Simulation summary

Q: What does r2SCAN+U give for Cs₂ZnNiF₆ (R3̄m)?
A: The volume of the unit cell (hexagonal axes, Z = 6) is 953.4 Å³ and the volume per atom is 15.89 Å³.